Compound & Symmetry & Method & Result \\
\hline
Al1 As1 Bi3 Ga3 & Pmm2 & DFT-PBEsol & cell volume (Z = 1) 234.4 Å³ \\
Ra2CdSeO6 & Fm-3m & PET-MAD-S 1.6 (machine-learned potential) & cell volume 572.5 Å³; number of atoms in the cell 40 \\
Ag1 Li1 Ni2 O4 & P6$_3$/mmc & PBE+U & cell volume (Z = 2) 181.6 Å³ \\
Bi3 Br7 Te1 & P3 & HSE06+D3 & cell volume 1124 Å³; number of formula units Z 3 \\
Nb3 Se1 & Pm$\bar{3}$n & DFT (LDA) & cell volume 129.8 Å³; number of atoms in the cell 8; volume per atom 16.23 Å³ \\
Sn7MgO8 & R3m & rev-vdW-DF2 & cell volume (hexagonal axes, 48 atoms) 881.1 Å³ \\
Al4 Co1 Pt1 Rh2 & P4/mmm & DFT-PBEsol & cell volume (8 atoms) 104.0 Å³ \\
MgMn2Sb2 & P-3m1 & DFT-r2SCAN & cell volume 120.7 Å³; number of atoms in the cell 5 \\
Ir2 La1 Mg2 & I4/mmm & DFT-r2SCAN & cell volume (Z = 2) 206.9 Å³ \\
Au1 Ca2 Pd1 & P4/mmm & DFT-r2SCAN & cell volume (4 atoms) 90.59 Å³ \\
paraelectric LiNbO3 & R-3c & DFT-PBEsol & cell volume (hexagonal axes) 317.4 Å³; number of atoms in the cell 30 \\
Ag1 Al1 Ir1 Mg1 & F$\bar{4}$3m & MS2 & cell volume 241.2 Å³; number of atoms in the cell 16; volume per atom 15.08 Å³ \\
L12-ordered Au$_3$Ag & - & DFT-PBEsol & cell volume 67.56 Å³; number of formula units Z 1 \\
Ir8 Lu5 Sc5 Si20 & Amm2 & DFT-r2SCAN & cell volume (Z = 2) 1276 Å³ \\
Bi1 Sb1 Te3 & R3m & PBE+D3(BJ) & cell volume (hexagonal axes, Z = 3) 487.9 Å³; volume per atom 32.52 Å³ \\
Bi1 O6 Sc1 Sn1 & P4$_2$nm & r²SCAN+rVV10 & cell volume 225.5 Å³; number of atoms in the cell 18; volume per atom 12.53 Å³ \\
gallium antimonide (GaSb) & - & DFT-PBE & cell volume 239.9 Å³; number of atoms in the cell 8 \\
Mo1 Nb1 W1 & I4mm & PET-MAD-S 1.6 (machine-learned potential) & cell volume 99.33 Å³; number of formula units Z 2 \\
Au2 Nb2 W1 & I4/mmm & DFT-HSE06 & cell volume 170.2 Å³; number of formula units Z 2 \\
In1 O3 Sc1 & R$\bar{3}$ & DFT-r2SCAN & cell volume (hexagonal axes) 366.3 Å³; number of formula units Z 6 \\
In1 N2 Zr1 & R$\bar{3}$m & DFT-PBE & cell volume (hexagonal axes) 165.0 Å³; number of atoms in the cell 12 \\
cubic perovskite SrNbO3 & Pm-3m & BLYP & cell volume (Z = 1) 69.18 Å³ \\
Li3Ca3Pr3Mg17Zn3 & R3m & DFT-r2SCAN & cell volume (hexagonal axes) 2111 Å³; number of formula units Z 3 \\
Hg2 S1 Se1 & P3m1 & PET-OMAD-S (machine-learned potential) & cell volume 108.1 Å³; number of formula units Z 1 \\